Calculated properties

Crystal & Space group & Case & Method & Remark & Result \\
\hline
C$_{14}$H$_{15}$N$_3$O$_3$ & P$\bar{1}$, triclinic & - & DFT-HSE06 & - & computed energy band gap 3.12 eV \\
amorphous Se$_{0.68}$Ge$_{0.18}$Ga$_{0.14}$ & - & - & r2SCAN+rVV10 & a learned potential made the glass & ρ 4.283 g/cc; E 17.450 GPa; average CN 2.757; bond length (mean) 2.390 angstrom; ΔE$_{form}$ -0.301 eV atom⁻¹ \\
ordered CuIn$_{0.5}$Al$_{0.5}$STe & P1, triclinic & - & DFT-PBEsol & - & volume 23.3 A^3/atom \\
CuSi$_2$P$_3$ & Cc, monoclinic & - & DFT-r2SCAN & without LO-TO splitting & maximum zone-center phonon frequency (no LO-TO splitting) 519 cm^-1 \\
LuYCr$_2$O$_8$ & F222, orthorhombic & - & r2SCAN+U & - & N$_V$ (300 K) 3.5e+20 cm^-3; ΔE to next VB (same spin) 0.00 eV; separation of the valence-band edges of the two spin channels 2.09 eV \\
InHF & C2/m, monoclinic & - & r2SCAN+rVV10 & - & electron occupation of the 5s subshell per indium atom 1.4; centroid of the occupied In 5s PDOS (E$_F$ = 0) -4.40 eV; electron occupation of the 5p subshell per indium atom 1.0; centroid of the occupied In 5p PDOS (E$_F$ = 0) -4.50 eV; electron occupation of the 1s subshell per hydrogen atom 1.0; centroid of the occupied H 1s PDOS (E$_F$ = 0) -7.54 eV \\
Ta3Se4 & P63/m & - & DFT-r2SCAN & - & ω$_p$ 1.96 eV; Fermi velocity v$_F$ (rms) 2.65 ×10⁵ m/s; ρ$_{0λ}$ product 39.8 ×10⁻¹⁶ Ω m²; minimum plasma frequency 0.61 eV; largest principal value of ω$_p$ 3.28 eV; resistivity scaling figure of merit ρλ for the best axis 14.7 ×10⁻¹⁶ Ω m² \\
RhCuZn$_6$ & Pmm2, orthorhombic & - & DFT-r2SCAN & - & average Bader volume of Rh 17.5 Å^3; average Bader volume of Cu 13.4 Å^3; average Bader volume of Zn 12.6 Å^3 \\
YAg2Ga2 & P4/nmm & - & DFT-r2SCAN & - & volume 19.7 A^3/atom \\
ordered Hg$_{0.5}$Cd$_{0.5}$O & R$\bar{3}$m, rhombohedral & point defect Cd$_{Hg}$, chemical potentials set by the host's decomposition products & r2SCAN with HSE06 band edges & - & defect formation enthalpy with the Fermi energy at midgap 1.10 eV \\
Al4N2PSb & Pm & +1.5% uniaxial strain along [001] & MGGAC & - & N(E) within ~0.2 eV of E$_F$ 0.107 states/eV per atom \\
ordered Zr$_{0.75}$Ti$_{0.25}$O$_2$ & I$\bar{4}$2m, tetragonal & - & DFT-r2SCAN & - & net spin moment 0.00 μB/atom \\
TlSrF$_3$ & R3c, rhombohedral & - & DFT-HSE06 & - & computed energy band gap 5.50 eV \\
Mg2TaN3 & C2/m & - & DFT-r2SCAN & - & mass density 7.23 g/cc; energy relative to competing phases -84 meV per atom; cohesive energy 5.61 eV atom⁻¹ \\
amorphous Si-N-O (40 at.% N and 20 at.% O, balance Si) & - & point defect Fe$_{i}$ & DFT-HSE06 & this method missed its lab check in oxides; a learned potential made the glass & trap level σ over sites (vertical transition +2 → +1, energies from E$_v$) 0.31 eV; trap level σ over sites (vertical transition +1 → 0, energies from E$_v$) 0.17 eV; trap level σ over sites (vertical transition 0 → +1, energies from E$_v$) 0.46 eV \\
CuSiP$_2$ & P$\bar{4}$m2, tetragonal & - & DFT-HSE06 & - & N(E) within ~0.2 eV of E$_F$ 0.277 states/eV per atom; mean magnitude of the group velocity on the Fermi surface 5.821 10⁵ m/s \\